r2SCAN predicts that ordered Ba0.75Sr0.25Pd2 (space group R3m, rhombohedral) has an elastic shear modulus of 28.5 GPa, a Young modulus of 76.7 GPa, a Poisson's coefficient ν of 0.35, a volumetric mass density of 8.84 g/cm^3, a bulk modulus (K) of 83.2 GPa and a universal anisotropy of 0.44.